Simulation summary

We ran r2SCAN+rVV10 on tetragonal Fr$_2$RbNbTe$_4$ (I$\bar{4}$2m, #121) and found that its principal component of the electric field gradient at the francium site is -23.7 ×10²¹ V/m², its η$_Q$(Fr) is 0.34, its principal component of the electric field gradient at the rubidium site is -5.74 ×10²¹ V/m², its η$_Q$(Rb) is 0.00, its magnitude of the Rb quadrupole coupling constant is 18.5 MHz and its position of the highest-frequency peak in the rubidium NQR spectrum is 9.26 MHz.
We ran r2SCAN meta-GGA on tetragonal Sr$_5$AuZn$_2$ (I4/mcm, #140) and found that its Sr 4d projected DOS at the Fermi level (states/eV per Sr atom) is 0.84, its Au 5d projected DOS at the Fermi level (states/eV per Au atom) is 0.038 and its Zn 3d projected DOS at the Fermi level (states/eV per Zn atom) is 0.006.
When a neutral Nb vacancy ($\mathrm{V_{Nb}}$) (site 2 of 5) in tetragonal Nb$_{14}$WFe (P4/mmm, #123) (vs. pure elements, 32 atoms/cell) is calculated with r2SCAN meta-GGA, the E$_{form}$ is 2.19 eV.
We ran r2SCAN+SOC on the (001) surface of Ta2Pd4Au3 (C2/m) (16.3 Å film) and found that its E$_{vac}$ − E$_F$ is 4.90 eV.
When a S-for-N substitution ($\mathrm{S_{N}}$) in monoclinic SrSiN$_2$ (P2$_1$/c, #14) (Wyckoff 4e, x = 0.29, y = 0.09, z = 0.92) is calculated with r2SCAN with HSE06 band edges (remark: further charges may be stable), the donor level (1+/0) above E$_v$ is 3.12 eV, the donor level (1+/0) below E$_c$ is 0.95 eV, the transition level (0/3−) above E$_v$ is 3.95 eV and the transition level (0/3−) below E$_c$ is 0.12 eV.
When hexagonal Ba$_3$Co(CN)$_3$ (P6$_3$/m, #176) (for T = 300 K) is calculated with r2SCAN meta-GGA, the phonon frequency below which 50% of the heat is carried for a grain size of 100 nm is 49 1/cm.
We ran r2SCAN+rVV10 on I4/mmm WSi2(101) on R3c LiTaO3(11-20) (remark: this method failed a lab check: work of separation) and found that its ideal work of separation (W$_{sep}$) is 1.35 J m-2.
We ran r2SCAN+rVV10 on Rh (111) deposited on orthorhombic perovskite-type LaGaO$_3$ (120) and found that its vertical distance across the interface is 1.87 Å.
When the (10$\bar{1}$7) rhombohedral PrPaC$_2$ surface (R$\bar{3}$m, #166) is calculated with r2SCAN meta-GGA, the E$_{vac}$ − E$_F$ is 2.29 eV.
We ran r2SCAN meta-GGA on the (111) cubic BaIrP surface (P2$_1$3, #198) (Ba-terminated, with P beneath) and found that its E$_{vac}$ − E$_F$ is 2.87 eV.
When BiAuF6 (Fm-3m) is calculated with HSE06 hybrid DFT, the calculated energy gap is 0.00 eV.
We ran HSE06 hybrid DFT on the (102) tetragonal MgCdZn$_2$Te$_4$ surface (I$\bar{4}$2m, #121) (MgCdZn$_2$Te$_4$-terminated, with MgCdZn$_2$Te$_4$ beneath, from the bulk band edges) and found that its VBM depth below vacuum is 5.83 eV.
We ran r2SCAN meta-GGA on the (101) orthorhombic SrCaPt surface (Pnma, #62) (SrPt-terminated, with Sr beneath) and found that its mean in-plane tensile surface stress is 0.6 N/m.
When P substituting for Ge (site 1 of 6) in Ge3Si (R3m) (1 in 24) is calculated with r2SCAN meta-GGA, the substitution energy E$_{sub}$ is 0.62 eV.
We ran r2SCAN+rVV10 shifted to the HSE06 gap on monoclinic Pb$_2$TcBr$_8$ (C2/m, #12) and found that its calculated absorption edge offset above E$_g$ is 0.01 eV, its photon energy at which the direct absorption coefficient reaches 10 μm⁻¹ is 2.26 eV, its direct absorption coefficient at 589 nm is 0.00 per μm and its ideal solar cell efficiency for a 0.5 μm thick absorber with direct absorption only is 17.7 %.
When orthorhombic SeF$_4$ (P2$_1$2$_1$2$_1$, #19) is calculated with r2SCAN+rVV10, the formation energy per atom is -1.83 eV atom⁻¹.